Simulation summary

r2SCAN predicts that NiPdZn4 in C2/m has an electric field gradient V$_{zz}$ at Ni of -0.79 ×10²¹ V/m², an EFG asymmetry (Ni) of 0.88, an unsigned quadrupole coupling constant (QCC) of Ni of 3.08 MHz, a max. NQR freq. (Ni) of 1.73 MHz, an electric field gradient V$_{zz}$ at Pd of -4.05 ×10²¹ V/m² and an EFG asymmetry (Pd) of 0.75.

r2SCAN predicts that Rh$_9$NiFe$_2$ in P4/mmm has an electric field gradient V$_{zz}$ at Fe of -0.62 ×10²¹ V/m², an EFG asymmetry (Fe) of 0.00, an electric field gradient V$_{zz}$ at Ni of 0.38 ×10²¹ V/m², an EFG asymmetry (Ni) of 0.00, an unsigned quadrupole coupling constant (QCC) of Ni of 1.48 MHz and a max. NQR freq. (Ni) of 0.738 MHz.

r2SCAN predicts that CdKRb$_2$H$_5$ in I4/mcm has an electric field gradient V$_{zz}$ at Rb of -3.42 ×10²¹ V/m², an EFG asymmetry (Rb) of 0.06, an unsigned quadrupole coupling constant (QCC) of Rb of 11.0 MHz, a max. NQR freq. (Rb) of 5.53 MHz, an electric field gradient V$_{zz}$ at K of -1.11 ×10²¹ V/m² and an EFG asymmetry (K) of 0.00.

r2SCAN predicts that AlGaCuZr in Pmmm has an electric field gradient V$_{zz}$ at Zr of 2.13 ×10²¹ V/m², an EFG asymmetry (Zr) of 0.65, an unsigned quadrupole coupling constant (QCC) of Zr of 9.08 MHz, a max. NQR freq. (Zr) of 2.55 MHz, an electric field gradient V$_{zz}$ at Cu of 3.08 ×10²¹ V/m² and an EFG asymmetry (Cu) of 0.36.

r2SCAN gives Ga$_5$IrY$_3$ in P-62m an electric field gradient V$_{zz}$ at Y of -3.58 ×10²¹ V/m² and an EFG asymmetry (Y) of 0.80.

r2SCAN+rVV10 predicts that C$_{14}$H$_{10}$Cl$_4$Fe$_2$N$_8$ in P2$_1$/c has an electric field gradient V$_{zz}$ at Fe of 16.1 ×10²¹ V/m² and an EFG asymmetry (Fe) of 0.62.

r2SCAN+rVV10 predicts that Bi$_4$U$_3$ in I-43d has an electric field gradient V$_{zz}$ at Bi of 16.1 ×10²¹ V/m², an EFG asymmetry (Bi) of 0.51, an unsigned quadrupole coupling constant (QCC) of Bi of 165 MHz and a max. NQR freq. (Bi) of 26.8 MHz.

r2SCAN predicts that Sn$_3$Rh$_4$As in Pm has an electric field gradient V$_{zz}$ at As of -6.68 ×10²¹ V/m², an EFG asymmetry (As) of 0.87, an unsigned quadrupole coupling constant (QCC) of As of 50.3 MHz and a max. NQR freq. (As) of 28.1 MHz.

r2SCAN gives HfCo2P2 in I4/mmm an electric field gradient V$_{zz}$ at Hf of -7.86 ×10²¹ V/m², an EFG asymmetry (Hf) of 0.00, an unsigned quadrupole coupling constant (QCC) of Hf of 640 MHz, a max. NQR freq. (Hf) of 137 MHz, an electric field gradient V$_{zz}$ at Co of -1.57 ×10²¹ V/m² and an EFG asymmetry (Co) of 0.00.

r2SCAN gives RuW$_3$Ta$_4$ in Pmmm an electric field gradient V$_{zz}$ at Ru of 7.69 ×10²¹ V/m², an EFG asymmetry (Ru) of 0.17, an unsigned quadrupole coupling constant (QCC) of Ru of 85.6 MHz and a max. NQR freq. (Ru) of 25.5 MHz.

r2SCAN+rVV10 gives PuHBrCl in R3m an electric field gradient V$_{zz}$ at H of -0.51 ×10²¹ V/m², an EFG asymmetry (H) of 0.12, an unsigned quadrupole coupling constant (QCC) of H of 0.035 MHz, a max. NQR freq. (H) of 0.027 MHz, an electric field gradient V$_{zz}$ at Br of 3.95 ×10²¹ V/m² and an EFG asymmetry (Br) of 0.44.

r2SCAN predicts that Os$_3$SrBa$_2$O$_{12}$ in R-3m has an electric field gradient V$_{zz}$ at Ba of -3.68 ×10²¹ V/m², an EFG asymmetry (Ba) of 0.00, an unsigned quadrupole coupling constant (QCC) of Ba of 21.0 MHz, a max. NQR freq. (Ba) of 10.5 MHz, an electric field gradient V$_{zz}$ at Sr of 2.45 ×10²¹ V/m² and an EFG asymmetry (Sr) of 0.00.

r2SCAN gives langasite-type NbAl$_3$Ca$_3$Si$_2$O$_{14}$ an electric field gradient V$_{zz}$ at Ca of -1.62 ×10²¹ V/m², an EFG asymmetry (Ca) of 0.52, an unsigned quadrupole coupling constant (QCC) of Ca of 1.59 MHz, a max. NQR freq. (Ca) of 0.332 MHz, an electric field gradient V$_{zz}$ at Al of -1.88 ×10²¹ V/m² and an EFG asymmetry (Al) of 0.03.

r2SCAN gives IrCo$_2$Hf$_3$ in P4/mmm an electric field gradient V$_{zz}$ at Co of 0.93 ×10²¹ V/m², an EFG asymmetry (Co) of 0.00, an unsigned quadrupole coupling constant (QCC) of Co of 9.46 MHz and a max. NQR freq. (Co) of 2.03 MHz.

r2SCAN predicts that Er$_2$OS$_2$ in P2$_1$/c has an electric field gradient V$_{zz}$ at O of -1.09 ×10²¹ V/m², an EFG asymmetry (O) of 0.40, an unsigned quadrupole coupling constant (QCC) of O of 0.674 MHz and a max. NQR freq. (O) of 0.196 MHz.

r2SCAN gives PdNi$_3$Ca$_2$Ge$_4$ in P-4m2 an electric field gradient V$_{zz}$ at Ca of 0.69 ×10²¹ V/m², an EFG asymmetry (Ca) of 0.07, an unsigned quadrupole coupling constant (QCC) of Ca of 0.678 MHz, a max. NQR freq. (Ca) of 0.145 MHz, an electric field gradient V$_{zz}$ at Pd of 3.64 ×10²¹ V/m² and an EFG asymmetry (Pd) of 0.00.